With r2SCAN, we obtain for TiFeCoAl (F-43m) an elastic constant C11 of 405 GPa, an elastic constant C12 of 108 GPa and an elastic constant C44 of 150 GPa.